formula; space group; theory; bulk modulus [GPa]
Al8LaMn4; I4/mmm; DFT (r2SCAN); 88
Mg5NiRh4; P4/mmm; DFT (r2SCAN); 121
CoMn; Pm-3m; DFT (r2SCAN); 206
S5TeZn6; Cm; DFT-PBEsol; 72
AlC2Cr4Ge; P-6m2; DFT (r2SCAN); 164
AlMnSi; P42/mmc; DFT-PBEsol; 146
LiPd2Sn; Fm-3m; DFT (r2SCAN); 120
CuPr4S3; I4/mmm; DFT (r2SCAN); 79
OPYZn; R-3m; DFT (r2SCAN); 108
MgInAlTe4; I-4; r2SCAN+rVV10; 31
Ni4Rh; I4/mmm; DFT (r2SCAN); 224
ScHf3Zr3N8; R-3m; DFT (r2SCAN); 246
Al3Ba2Zn5; P-4m2; DFT (r2SCAN); 51
Ge2Hf; Cmcm; DFT (r2SCAN); 121
Co2TiY; P4/mmm; DFT (r2SCAN); 107
F5GaZr; P21/c; DFT (r2SCAN); 43
K2C3O3N3H; Cmcm; DFT (r2SCAN); 34
AgNiSn4Sr2; Amm2; DFT (r2SCAN); 56
AsSe3Te2Y6; C2/m; r2SCAN+rVV10; 76
Cd2Mg2SeTe3; C2; r2SCAN+rVV10; 43
MgHf2N3; Pnma; DFT (r2SCAN); 243
O7Pr4Se3Si2; I41/amd; DFT (r2SCAN); 111
Au4Ta; I4/m; DFT (r2SCAN); 184
AuAgCu; I4mm; DFT-PBEsol; 150
BaInP; Pnma; r2SCAN+rVV10; 45
Ca2Cu2Pd; Immm; DFT (r2SCAN); 64
P4Pd4Ti2Zr; Pm; DFT (r2SCAN); 154
Y7Ru2Te2; Imm2; DFT (r2SCAN); 65
Ga3N3OZn; P1; DFT (r2SCAN); 169
HfW4Zr; F-43m; DFT (r2SCAN); 227
P2YZn2; P-3m1; DFT (r2SCAN); 90
Fe2(S2)(SO4)2·22H2O; P-1; r2SCAN+rVV10; 23